r2SCAN run on YPtCuSi2 [P4/nmm] finished: mean Bader basin volume (Y) = 14.9 Å³, mean Bader basin volume (Pt) = 25.7 Å³, mean Bader basin volume (Cu) = 14.7 Å³, mean Bader basin volume (Si) = 13.8 Å³
r2SCAN run on hexagonal MnSb finished: mean Bader basin volume (Mn) = 13.6 Å³, mean Bader basin volume (Sb) = 29.6 Å³
r²SCAN+rVV10 run on C36H26N8 [P-1] finished: mean Bader basin volume (C) = 10.2 Å³, mean Bader basin volume (H) = 6.6 Å³, mean Bader basin volume (N) = 14.0 Å³
r²SCAN+U run on calcium hafnium molybdenum oxide (Ca2HfMoO6) [P21/c] finished: mean Bader basin volume (Ca) = 11.6 Å³, mean Bader basin volume (Hf) = 9.8 Å³, mean Bader basin volume (Mo) = 10.5 Å³, mean Bader basin volume (O) = 13.4 Å³
r2SCAN run on Sr2Pd3Sn4 intermetallic [Fmmm] finished: mean Bader basin volume (Sr) = 19.7 Å³, mean Bader basin volume (Pd) = 22.3 Å³, mean Bader basin volume (Sn) = 27.7 Å³
r²SCAN+rVV10 run on LiInAl2Cl8 [P-3m1] finished: mean Bader basin volume (Li) = 3.8 Å³, mean Bader basin volume (In) = 31.3 Å³, mean Bader basin volume (Al) = 4.5 Å³, mean Bader basin volume (Cl) = 34.5 Å³
r²SCAN+rVV10 run on MgAs2Te4 [R-3m] finished: mean Bader basin volume (Mg) = 6.7 Å³, mean Bader basin volume (As) = 20.5 Å³, mean Bader basin volume (Te) = 36.9 Å³
r2SCAN run on Mg8Ir2Cu intermetallic [C2/m] finished: mean Bader basin volume (Mg) = 6.9 Å³, mean Bader basin volume (Ir) = 49.5 Å³, mean Bader basin volume (Cu) = 41.2 Å³
r2SCAN run on PdSi4P4 [P1] finished: mean Bader basin volume (Pd) = 19.8 Å³, mean Bader basin volume (Si) = 11.0 Å³, mean Bader basin volume (P) = 24.5 Å³
r²SCAN+rVV10 run on rubidium barium tantalum sulfide (RbBaTaS4) [P21/m] finished: mean Bader basin volume (Rb) = 28.7 Å³, mean Bader basin volume (Ba) = 27.1 Å³, mean Bader basin volume (Ta) = 14.4 Å³, mean Bader basin volume (S) = 36.0 Å³
r2SCAN run on Rb2W3O12Te [P31c] finished: mean Bader basin volume (Rb) = 28.4 Å³, mean Bader basin volume (W) = 8.9 Å³, mean Bader basin volume (Te) = 16.6 Å³, mean Bader basin volume (O) = 15.2 Å³
r2SCAN run on lithium chromium sulfide (LiCrS2) [P-3m1] finished: mean Bader basin volume (Li) = 3.5 Å³, mean Bader basin volume (Cr) = 9.5 Å³, mean Bader basin volume (S) = 25.0 Å³
r2SCAN run on Zn5Ge [Cmmm] finished: mean Bader basin volume (Zn) = 14.4 Å³, mean Bader basin volume (Ge) = 19.1 Å³
r2SCAN run on MgRhPdCu intermetallic [F-43m] finished: mean Bader basin volume (Mg) = 5.0 Å³, mean Bader basin volume (Rh) = 19.6 Å³, mean Bader basin volume (Pd) = 19.1 Å³, mean Bader basin volume (Cu) = 12.0 Å³
r2SCAN run on zinc uranium oxide (ZnUO4) [Cmmm] finished: mean Bader basin volume (Zn) = 9.2 Å³, mean Bader basin volume (U) = 14.4 Å³, mean Bader basin volume (O) = 12.9 Å³
r²SCAN+U run on actinium nickel manganese oxide (Ac3Ni2MnO9) [P-3m1] finished: mean Bader basin volume (Ni) = 7.5 Å³, mean Bader basin volume (Mn) = 6.5 Å³, mean Bader basin volume (Ac) = 19.5 Å³, mean Bader basin volume (O) = 11.2 Å³
r2SCAN run on calcium silver scandium sulfide (CaAgScS3) [Cmcm] finished: mean Bader basin volume (Ag) = 17.9 Å³, mean Bader basin volume (Ca) = 13.9 Å³, mean Bader basin volume (Sc) = 10.5 Å³, mean Bader basin volume (S) = 26.7 Å³
r²SCAN+rVV10 run on Pd3As2S8 [P-3m1] finished: mean Bader basin volume (Pd) = 17.7 Å³, mean Bader basin volume (As) = 15.4 Å³, mean Bader basin volume (S) = 26.4 Å³
r2SCAN run on Ba2RbIO6 [R-3] finished: mean Bader basin volume (Rb) = 21.8 Å³, mean Bader basin volume (Ba) = 25.5 Å³, mean Bader basin volume (I) = 8.4 Å³, mean Bader basin volume (O) = 15.3 Å³
r2SCAN run on Co8Au intermetallic [I4/mmm] finished: mean Bader basin volume (Co) = 10.9 Å³, mean Bader basin volume (Au) = 17.4 Å³
r2SCAN run on gallium niobium oxide (GaNbO4) [C2/m] finished: mean Bader basin volume (Ga) = 7.1 Å³, mean Bader basin volume (Nb) = 9.6 Å³, mean Bader basin volume (O) = 14.2 Å³
r2SCAN run on SiO2 [P21/c] finished: mean Bader basin volume (Si) = 2.7 Å³, mean Bader basin volume (O) = 18.9 Å³
r²SCAN+rVV10 run on C16H8Cl2N2O2S2 [P-1] finished: mean Bader basin volume (C) = 9.2 Å³, mean Bader basin volume (H) = 5.4 Å³, mean Bader basin volume (O) = 15.8 Å³, mean Bader basin volume (N) = 13.1 Å³, mean Bader basin volume (S) = 22.9 Å³, mean Bader basin volume (Cl) = 29.6 Å³
r2SCAN run on CeY3Ru3 intermetallic [R3m] finished: mean Bader basin volume (Ce) = 21.4 Å³, mean Bader basin volume (Y) = 16.7 Å³, mean Bader basin volume (Ru) = 27.3 Å³